First-principles data

crystal	symmetry	system	method	remark	result	observed
Mg₃CdZn₂O₆	C222	-	BLYP+D3	-	computed maximum gap around the Fermi energy 1.822 eV; computed electronic gap between occupied and empty levels 1.822 eV	-
wolframite nickel tungstate	-	H incorporated on the O sublattice (next to 1 Ni and 2 W), H doping level: 6.25%	r²SCANh	not the ground state	computed maximum gap around the Fermi energy 1.995 eV; computed electronic gap between occupied and empty levels 0.875 eV; total magnetic moment per cell 7 Bohr magnetons; highest spin magnetic moment among all atomic sites 1.726 Bohr magnetons	undoped NiWO4 (wolframite, P2/c): band gap 2.97 eV
potassium tetrafluorobromate	I4/mcm	Se incorporated on the F sublattice, sublattice concentration 1/16	GW (G₀W₀@r²SCAN)	-	computed maximum gap around the Fermi energy 3.680 eV; computed electronic gap between occupied and empty levels 3.680 eV	-
GdWO4Cl	C2/m	Br substituting for Cl, 1 in 4	HISS	-	computed maximum gap around the Fermi energy 4.648 eV; computed electronic gap between occupied and empty levels 4.648 eV; total magnetic moment per cell 28 Bohr magnetons; highest spin magnetic moment among all atomic sites 6.940 Bohr magnetons	-